Calculated properties

Within r²SCAN, Sr4Al6O12S (I-43m) (at 300 K) is found to have a cubic forces at classical thermal displacements percent of harmonic of 15, a four phonon percent of heat carrying phonons scattering of 21 and a tunnelling percent of conductivity of 29.
WCuO<sub>4</sub> (P-1) (at 600 K) was studied in r²SCAN, where its cubic forces at classical thermal displacements percent of harmonic equals 21, its four phonon percent of heat carrying phonons scattering equals 18 and its tunnelling percent of conductivity equals 14.
Within r²SCAN, monoclinic NiP2 (C2/c) (at 300 K) is found to have a cubic forces at classical thermal displacements percent of harmonic of 14, a four phonon percent of heat carrying phonons scattering of 9 and a tunnelling percent of conductivity of 0.00.
Within r²SCAN, SnPdF<sub>6</sub> (P-31c) (at 300 K) is found to have a cubic forces at classical thermal displacements percent of harmonic of 20, a four phonon percent of heat carrying phonons scattering of 14 and a tunnelling percent of conductivity of 9.
Within r2SCAN+U, FeV(PO4)2F2 (P-1) (at 600 K) is found to have a cubic forces at classical thermal displacements percent of harmonic of 20, a four phonon percent of heat carrying phonons scattering of 19 and a tunnelling percent of conductivity of 23.
IrMgO<sub>4</sub> (Pnc2) (at 300 K) was studied in r²SCAN, where its cubic forces at classical thermal displacements percent of harmonic equals 14, its four phonon percent of heat carrying phonons scattering equals 3 and its tunnelling percent of conductivity equals 1.
ScRbO<sub>2</sub> (P6<sub>3</sub>/mmc) (at 600 K) was studied in r²SCAN, where its cubic forces at classical thermal displacements percent of harmonic equals 21, its four phonon percent of heat carrying phonons scattering equals 15 and its tunnelling percent of conductivity equals 8.
Within r2SCAN+rVV10, SnMnCs<sub>2</sub>Te<sub>4</sub> (Fddd) (at 300 K) is found to have a cubic forces at classical thermal displacements percent of harmonic of 24, a four phonon percent of heat carrying phonons scattering of 19 and a tunnelling percent of conductivity of 19.
Ca<sub>2</sub>Si<sub>5</sub>N<sub>8</sub> (Cc) (at 300 K) was studied in r²SCAN, where its cubic forces at classical thermal displacements percent of harmonic equals 12, its four phonon percent of heat carrying phonons scattering equals 9 and its tunnelling percent of conductivity equals 11.
GaBe<sub>2</sub>CuS<sub>4</sub> (I-42m) (at 600 K) was studied in r²SCAN, where its cubic forces at classical thermal displacements percent of harmonic equals 24, its four phonon percent of heat carrying phonons scattering equals 18 and its tunnelling percent of conductivity equals 3.
Within r²SCAN, La<sub>2</sub>N<sub>2</sub>S (C2/c) (at 300 K) is found to have a cubic forces at classical thermal displacements percent of harmonic of 16, a four phonon percent of heat carrying phonons scattering of 6 and a tunnelling percent of conductivity of 5.